Ho(10-10)/BaWO<sub>4</sub>(001) interface by r2SCAN+rVV10 → shortest nearest-neighbour distance across the interface 2.15 angstrom, interfacial dipole shift 0.64 eV
TiN(100)/Li<sub>2</sub>PdO<sub>2</sub>(001) interface by r2SCAN+rVV10 → shortest nearest-neighbour distance across the interface 1.90 angstrom, interfacial dipole shift 0.140 eV
BaNb<sub>7</sub>O<sub>9</sub>(001)/Ba<sub>3</sub>TiS<sub>5</sub>(001) interface by r2SCAN+rVV10 → shortest nearest-neighbour distance across the interface 2.44 angstrom, interfacial dipole shift -0.730 eV
Rh<sub>2</sub>P(100)/BaO(100) interface, fit 2 by r2SCAN+rVV10 → shortest nearest-neighbour distance across the interface 2.21 angstrom, interfacial dipole shift 2.92 eV
Zr<sub>2</sub>Si(101)/AlN(10-10) interface by r2SCAN+rVV10 → shortest nearest-neighbour distance across the interface 2.12 angstrom, interfacial dipole shift -0.380 eV
cubic C(110)/SrIn<sub>2</sub>P<sub>2</sub>(0001) interface by r2SCAN+rVV10 → shortest nearest-neighbour distance across the interface 2.27 angstrom
BeF<sub>2</sub>(10-10)/ScAlN<sub>2</sub>(110) [wurtzite (10-10)] interface by r2SCAN+rVV10 → shortest nearest-neighbour distance across the interface 1.63 angstrom
BeF<sub>2</sub>(10-10)/BaSi<sub>2</sub>O<sub>5</sub>(100) interface by r2SCAN+rVV10 → shortest nearest-neighbour distance across the interface 1.49 angstrom